At the DFT-PBEsol level, Y₂AgAuTe (Amm2) shows a unit-cell volume of 256.0 Å³ and a number of formula units Z of 2.